With hybrid DFT (HSE06), we obtain for Y2Ru2Zn (Immm) (+3.6% shear strain between [010] and [100]) a lowest zone-center optical phonon frequency (negative if imaginary) of 110.1 cm⁻¹. With DFT (PBEsol), we obtain for neutral Rh on the Mg site (next to 3 Ag, 4 Au, 6 Mg and 1 Rh) in Mg₄RhAu₂Ag (R3̄m, No. 166) (calculated in a cell of 32 atoms) a N(E) within ~0.4 eV of EF of 0.395 states/eV per atom. Calculations on Fd-3m ZrW2(100) on Fm-3m CdO(100) with r²SCAN+rVV10 with HSE06 band edges (remark: this method failed a lab check: a barrier's change between two metals on one substrate) yield a ΦBn of -1.10 eV and a ΦBp of 1.98 eV. With r²SCAN+rVV10 shifted to the HSE06 gap, we obtain for Rb₂K₂OCl₂ (I4/mmm, No. 139) a n⊥c (λ = 589 nm) of 1.61 and a refractive index at 589 nm for light polarized along c of 1.67.